Within r2SCAN+rVV10, MnNiBi2O6 (P21/c) is found to have a shear modulus μ of 69 GPa and a tensile modulus of 184 GPa. Sn3S5Te (P3m1) was studied in TM (remark: doubtful: it includes the strain energy of another functional's geometry), where its formation enthalpy equals -0.47 eV atom⁻¹. Within r2SCAN+rVV10, Tl (0001)/CoSi2 (110) (fluorite type) is found to have a work of separation of 1.46 J/m^2, a W_adh (upper limit 2 × metal surface energy) of 0.94 J/m^2, a Young's contact angle of 0 deg and an interface spacing of 2.34 angstrom. Within DFT (r2SCAN), MgRuSi4 (I4/mcm) is found to have an interband ε2 at 3 eV of 17 and an interband ε2 at 5 eV of 16.